Calculated properties

Crystal	Space group	Theory	Result
tetragonal Ga3LaMg4	No. 123	optB86b-vdW	unit cell volume (8 atoms) 178.7 Å³
InNbF6	Fm-3m	r2SCAN	unit cell volume 808.1 Å³; number of atoms in the cell 32; volume per atom 25.25 Å³
orthorhombic Ga2Ag9La3	No. 71	r2SCAN	unit cell volume 609.8 Å³; number of atoms in the cell 28; volume per atom 21.78 Å³
tetragonal Be3Cu2Co3Si	No. 107	r2SCAN	unit cell volume (Z = 2) 169.9 Å³
orthorhombic Ta4GeSi7	No. 25	BEEF-vdW	unit cell volume 178.7 Å³; number of formula units Z 1
orthorhombic TiZr2HfSi8	No. 38	PET-OMAD-S (machine-learned potential)	unit cell volume 375.1 Å³; number of formula units Z 2; volume per atom 15.63 Å³
Ti2V3Ir	R-3m	r²SCAN+SOC	unit cell volume (hexagonal axes) 267.1 Å³; number of formula units Z 3
cubic PtGe2 (platinum digermanide)	No. 205	PBE	unit cell volume 229.7 Å³; number of atoms in the cell 12; volume per atom 19.14 Å³
orthorhombic Rb2NO2Br	No. 26	HSE06+D3	unit cell volume (Z = 2) 276.1 Å³
orthorhombic ZnGeAs2 (zinc germanium arsenide)	No. 33	PET-OMat-S (machine-learned potential)	unit cell volume (16 atoms) 376.9 Å³
orthorhombic Cu2Cs3I5	No. 62	vdW-DF-cx	unit cell volume 1639 Å³; number of atoms in the cell 40
Th5CdAlAs3	Amm2	r2SCAN	unit cell volume 557.0 Å³; number of formula units Z 2
CuInGe2O6	R3	PBEsol	unit cell volume (hexagonal axes, Z = 3) 324.4 Å³; volume per atom 10.81 Å³
cubic Tc2NbSi	No. 225	PBE	unit cell volume 234.6 Å³; number of formula units Z 4
benitoite-type TlGe3TaO9	-	r2SCAN	unit cell volume (28 atoms) 438.5 Å³; volume per atom 15.66 Å³
orthorhombic Ga2Ag3Fe3	No. 47	MACE-MPA-0 (machine-learned potential)	unit cell volume (Z = 1) 120.4 Å³
tetragonal Hf2Ba3Te7	No. 139	PET-MAD-S 1.6 (machine-learned potential)	unit cell volume 889.4 Å³; number of atoms in the cell 24
rhombohedral ZrSi3N4	No. 166	SevenNet-l3i5 (machine-learned potential)	unit cell volume (hexagonal axes, Z = 3) 218.1 Å³
HfRuIrTl	F-43m	WC	unit cell volume 269.9 Å³; number of atoms in the cell 16
tetragonal CuCsF3	No. 127	MACE-MPA-0 (machine-learned potential)	unit cell volume 182.0 Å³; number of atoms in the cell 10
Ta2Pb	I4/mmm	PET-MAD-S 1.6 (machine-learned potential)	unit cell volume (Z = 2) 119.0 Å³
tetragonal TaTe4 (tantalum tetratelluride)	No. 124	MACE-MPA-0 (machine-learned potential)	unit cell volume 297.8 Å³; number of formula units Z 2
orthorhombic Mg4BAsSe4	No. 29	r²SCAN+rVV10	unit cell volume 1566 Å³; number of atoms in the cell 80
trigonal Ga3Co2	No. 164	OFR2	unit cell volume 65.76 Å³; number of atoms in the cell 5